First-principles data

With DFT (r2SCAN), we obtain for PrZn3MnN4 [C2/m, #12] a cell volume V (Z = 8) of 905.8 Å³ and a volume per atom of 12.58 Å³.
With DFT (r2SCAN), we obtain for Y12Co5Cu2 [Imm2] a unit cell volume (38 atoms) of 905.5 Å³ and a volume per atom of 23.83 Å³.
With r²SCAN+D3(BJ), we obtain for C3H5N9 [P-1, #2] a volume of the unit cell of 325.7 Å³, a number of formula units Z of 2 and a volume per atom of 9.581 Å³.
With rev-vdW-DF2, we obtain for PbO [Cmcm] a unit cell volume of 189.1 Å³ and a number of formula units Z of 4.
Calculations on Li8ZrO6 [R-3] with DFT (PBE) yield a unit cell volume (hexagonal axes) of 417.4 Å³ and a number of formula units Z of 3.
With PET-OMAD-S (machine-learned potential), we obtain for NaScTe2 [P63/mmc, #194] a volume of the unit cell of 227.3 Å³, a number of atoms in the cell of 8 and a volume per atom of 28.41 Å³.
With DFT (r2SCAN), we obtain for Li2Hf3N4 [P63mc, #186] a cell volume V (18 atoms) of 192.2 Å³ and a volume per atom of 10.68 Å³.
Calculations on Zr2ScRu3P3 [Amm2] with DFT (PBE) yield a unit-cell volume of 274.8 Å³ and a number of formula units Z of 2.
With SevenNet-0 (machine-learned potential), we obtain for Mo2RhNi [Pmmn, #59] a cell volume V of 112.0 Å³ and a number of formula units Z of 2.
With PET-MAD-S 1.6 (machine-learned potential), we obtain for Al4B4P2Sb5As [P1, #1] a cell volume of 329.3 Å³ and a number of atoms in the cell of 16.
Calculations on K2ZnO2 [Ibam] with DFT (r2SCAN) yield a conventional cell volume (20 atoms) of 333.8 Å³.
With vdW-DF3-opt1, we obtain for CsBr3 [R-3m, #166] a unit cell volume (hexagonal axes, Z = 3) of 420.4 Å³.
Calculations on Y2Sn3Si2 [C2/m, #12] with PET-OMat-S (machine-learned potential) yield a unit cell volume of 330.3 Å³ and a number of formula units Z of 2.
With r²SCAN+U, we obtain for SrCuF4 [I4/mcm, #140] a unit-cell volume (24 atoms) of 338.9 Å³.
Calculations on TiSSe [P3m1, #156] with DFT-LDA yield a unit cell volume (Z = 1) of 55.80 Å³ and a volume per atom of 18.60 Å³.
With DFT (PBEsol), we obtain for Zn4CuSi [P4/mmm, #123] a cell volume V of 93.52 Å³ and a number of atoms in the cell of 6.
Calculations on NiAs-type NiSe with PET-OMat-S (machine-learned potential) yield a volume of the conventional unit cell (Z = 2) of 61.57 Å³.
With MACE-MPA-0 (machine-learned potential), we obtain for Sr2SnPbO6 [P4/mmm, #123] a volume of the unit cell of 148.5 Å³ and a number of formula units Z of 1.
Calculations on ordered Mg0.75Cd0.25O [Pmmm, #47] with MACE-MPA-0 (machine-learned potential) yield a conventional cell volume (8 atoms) of 86.23 Å³.
Calculations on Cd4OS3 [Pmn21, #31] with r²SCAN+rVV10 yield a unit cell volume of 358.7 Å³ and a number of atoms in the cell of 16.
With r²SCAN+rVV10, we obtain for K2Hg2CdTe4 [C2/m, #12] a unit cell volume of 596.5 Å³ and a number of formula units Z of 2.
With CHGNet 0.3.0 (machine-learned potential), we obtain for wurtzite ZnTe [P63mc] a unit cell volume (Z = 2) of 118.5 Å³.
With optB88-vdW, we obtain for GaBAsSb [R3m, #160] a volume of the unit cell (hexagonal axes, Z = 3) of 254.7 Å³ and a volume per atom of 21.22 Å³.
Calculations on MnGa [Pmma, #51] with DFT (r2SCAN) yield a conventional cell volume of 57.04 Å³, a number of atoms in the cell of 4 and a volume per atom of 14.26 Å³.
With DFT (r2SCAN), we obtain for TbBi2O4Br [P4/mmm, #123] a unit cell volume (Z = 1) of 139.9 Å³ and a volume per atom of 17.49 Å³.
Calculations on Sc7As2Te2 [Imm2] with DFT (r2SCAN) yield a unit cell volume (22 atoms) of 486.2 Å³ and a volume per atom of 22.10 Å³.
Calculations on RbTlI2 [R3m, #160] with DFT (r2SCAN) yield a volume of the unit cell (hexagonal axes) of 567.8 Å³, a number of atoms in the cell of 12 and a volume per atom of 47.32 Å³.
Calculations on Pt2Ni [I4/mmm] with DFT-LDA yield a unit-cell volume (6 atoms) of 79.37 Å³.
Calculations on CuBrI [P-4m2, #115] with DFT-LDA yield a unit cell volume of 156.4 Å³ and a number of atoms in the cell of 6.
Calculations on HfTi3O8 [Amm2, #38] with DFT (PBEsol) yield a unit cell volume of 262.6 Å³ and a number of formula units Z of 2.
With DFT (r2SCAN), we obtain for chalcopyrite CuInSe2 a unit cell volume (16 atoms) of 393.1 Å³.
With DFT (r2SCAN), we obtain for Mn3Au4 [I4/mmm, #139] (remark: not the ground state) a unit-cell volume of 237.0 Å³ and a number of atoms in the cell of 14.